According to r2SCAN+SOC, holes in BaMgGe (P4/nmm) (remark: The undoped crystal's own electrons and holes change the coefficient by 10 μV/K or more up to 10²⁰ per cm³ at 300 K, up to 10²⁰ at 600 K and up to 10²¹ at 900 K, and the second set's often at heavier doping and lower temperature too. Those values hang on the overlap, and on giving electrons and holes the same relaxation time. r2SCAN can close a real gap. HSE06 gives these bands no gap) has a thermopower at room temperature for a doping level of 1e+18 cm⁻³ of 14 μV/K, a thermopower at room temperature for a doping level of 1e+19 cm⁻³ of 14 μV/K, a thermopower at room temperature for a doping level of 1e+20 cm⁻³ of 16 μV/K and a thermopower at room temperature for a doping level of 1e+21 cm⁻³ of 21 μV/K.

At the HSE06+SOC level, holes in Th3Sb4 (I-43d) shows a thermopower at room temperature for a doping level of 1e+18 cm⁻³ of 61 μV/K, a thermopower at room temperature for a doping level of 1e+19 cm⁻³ of 216 μV/K, a thermopower at room temperature for a doping level of 1e+20 cm⁻³ of 133 μV/K and a thermopower at room temperature for a doping level of 1e+21 cm⁻³ of 42 μV/K.

At the r2SCAN+SOC level, electrons in orthorhombic calcium oxide (CaO$_2$) (Pna2$_1$) shows a thermopower at room temperature for a doping level of 1e+18 cm⁻³ of -761 μV/K, a thermopower at room temperature for a doping level of 1e+19 cm⁻³ of -563 μV/K, a thermopower at room temperature for a doping level of 1e+20 cm⁻³ of -366 μV/K and a thermopower at room temperature for a doping level of 1e+21 cm⁻³ of -179 μV/K.

According to HSE06+SOC, electrons in monoclinic ScAs$_3$S$_6$ (P2$_1$/m) has a thermopower at room temperature for a doping level of 1e+18 cm⁻³ of -500 μV/K, a thermopower at room temperature for a doping level of 1e+19 cm⁻³ of -304 μV/K and a thermopower at room temperature for a doping level of 1e+20 cm⁻³ of -120 μV/K.